Computed values

At the DFT (r2SCAN) level, cesium lead chloride (I4/mcm) shows a unit cell volume (20 atoms) of 710.6 Å³.
According to r²SCAN+rVV10, titanium azide trichloride (P-1) has a unit cell volume (Z = 2) of 276.1 Å³.
According to DFT (r2SCAN), La4SnSe3 (I4/mmm) has a unit cell volume (Z = 2) of 487.4 Å³.
At the r²SCAN+U+rVV10 level, MnSbF8 (Cmmm) shows a unit cell volume of 244.2 Å³ and a number of formula units Z of 2.
At the DFT-PBEsol level, Al2GaPAs2 (Imm2) shows a cell volume V of 263.6 Å³ and a number of formula units Z of 2.
At the DFT (r2SCAN) level, RbPaS3 (Pm-3m) shows a cell volume V (5 atoms) of 145.1 Å³.
According to DFT-PBE, NdIrGe (Pnma) has a cell volume of 243.0 Å³ and a number of formula units Z of 4.
According to rVV10, SrCaI3Br (C2/m) has a unit-cell volume (24 atoms) of 980.8 Å³.
According to DFT (r2SCAN), NbMo3N (P4/nmm) has a cell volume (10 atoms) of 137.0 Å³.
At the EAM (force field) level, Zr4TiPt (Amm2) (remark: doubtful: it relaxed to a cell whose proportions differ from the given one's by over 8%) shows a volume of the unit cell (12 atoms) of 252.5 Å³.
At the SCAN+rVV10 level, Sc5PtAu4 (P4/mmm) shows a conventional cell volume of 184.7 Å³ and a number of atoms in the cell of 10.
According to DFT (r2SCAN), IrSnTe4 (C2) has a volume of the unit cell (Z = 8) of 1357 Å³.
At the MACE-MPA-0 (machine-learned potential) level, MnPt5 (P2/m) shows a cell volume of 92.09 Å³ and a number of formula units Z of 1.
According to PET-OMat-S+D3(BJ) (machine-learned potential), Cu2ZnTiS4 (Pmn2_1) has a cell volume V (16 atoms) of 296.0 Å³ and a volume per atom of 18.50 Å³.
At the DFT-PBEsol level, TaNbMo2 (F-43m) shows a unit cell volume of 260.6 Å³ and a number of formula units Z of 4.
At the MACE-MPA-0 (machine-learned potential) level, YAgAu2 (I4/mmm) shows a unit-cell volume (Z = 2) of 166.6 Å³.
At the DFT (r2SCAN) level, CaVGe3 (P6_3/mmc) shows a unit cell volume (10 atoms) of 186.2 Å³.
According to DFT (r2SCAN), Ag5Pd (R32) has a unit cell volume (hexagonal axes) of 303.2 Å³ and a number of formula units Z of 3.
According to DFT (r2SCAN), NiPt (R-3m) has a volume of the conventional unit cell (hexagonal axes, 6 atoms) of 80.34 Å³ and a volume per atom of 13.39 Å³.
According to DFT (r2SCAN), Rb2Pu2O7 (Imma) has a conventional cell volume (Z = 4) of 768.2 Å³.
At the r²SCAN+rVV10 level, Y2C2I (C2/m) shows a cell volume V of 205.5 Å³ and a number of atoms in the cell of 10.
According to PET-OMAD-S (machine-learned potential), CdZn4Se4Te (I-4m2) has a unit cell volume (20 atoms) of 491.3 Å³.
At the hybrid DFT (HSE06) level, Ag2CuPO4 (P1) shows a volume of the unit cell (Z = 1) of 107.5 Å³ and a volume per atom of 13.44 Å³.
According to DFT (r2SCAN), Pd2PtAu9 (P4/mmm) has a cell volume V of 202.3 Å³, a number of formula units Z of 1 and a volume per atom of 16.86 Å³.
According to PBE+U, YErFe2O6 (Pmc2_1) has a volume of the unit cell (Z = 2) of 229.0 Å³.
At the PET-OMat-S (machine-learned potential) level, Ni8Li3Cu (P-3m1) shows a conventional cell volume (Z = 1) of 132.4 Å³.
At the DFT (r2SCAN) level, PbCdTeO6 (C2) shows a unit cell volume of 715.5 Å³ and a number of atoms in the cell of 54.
According to DFT (r2SCAN), HfTi3Zn2 (P4mm) has a volume of the unit cell of 101.6 Å³ and a number of formula units Z of 1.
According to DFT (r2SCAN), Hf4MoGe3 (I4/mcm) has a volume of the conventional unit cell (32 atoms) of 572.2 Å³ and a volume per atom of 17.88 Å³.
At the MACE-MPA-0 (machine-learned potential) level, ScSn2NbO6 (P4/mmm) shows a unit cell volume of 139.0 Å³ and a number of formula units Z of 1.
At the DFT-PBE level, Gd4Fe9Co5 (R-3m) shows a cell volume V (hexagonal axes) of 813.8 Å³ and a number of atoms in the cell of 54.
According to r²SCAN+rVV10, Li3Lu3Se5S (Cm) has a unit cell volume (Z = 2) of 511.9 Å³.